DFT results

ScIrCu6 (space group Fm-3m, No. 225) was studied in PET-MAD-S 1.6 (machine-learned potential), where its B0 equals 143 GPa.
Within r²SCAN, Hf6FeSe2 (space group P-62m, No. 189) is found to have a B0 of 136 GPa.
Within r2SCAN+rVV10, GaTeCl (space group Pnnm) is found to have a B0 of 22 GPa.
Ni4GaAl3 (space group R3, No. 146) was studied in r²SCAN, where its B0 equals 170 GPa.